{"formula": "NbRh5Ti6", "sg": "#71", "case": "compare: mixture", "xc": "PBEsol against the same mixture relaxed again", "formation energy with respect to competing phases (PBEsol) [meV atom⁻¹]": -32}